Simulation summary

crystal	space group	case	functional	result
MnZrF6	R-3	-	r2SCAN+U	mean Bader basin volume (Mn) 10.0 Å³; mean Bader basin volume (Zr) 9.9 Å³; mean Bader basin volume (F) 16.9 Å³
Mn2Pd	Pmma	-	DFT-r2SCAN	largest atomic moment 4.09 μB; magnetisation 0.00 T; size of the spin polarisation at Fermi level 0.00 %; lead of parallel spins over the best other order -169 meV per magnetic atom
PdNO2F6	Cmmm	at 1.5 GPa	AM05	calculated band gap 0.0 eV
MgHfSe3	Cmc21	-	r2SCAN+rVV10	energy above hull 101 meV/atom; cohesive energy 4.74 eV/atom; density 5.98 g/cm³; formation energy with spin-orbit coupling -1.414 eV/atom